crystal & symmetry & theory & result \\
\hline
PmOCl & P4/nmm & r²SCAN shifted to the HSE06 gap & refractive index at 589 nm (across c) 2.03; refractive index at 589 nm (along c) 1.99 \\
TlKCO$_{3}$ & C2/c & r²SCAN shifted to the HSE06 gap & refractive index at 589 nm (at 28° from c) 1.74; refractive index at 589 nm (at 20° from a) 1.89; refractive index at 589 nm (along b) 1.92 \\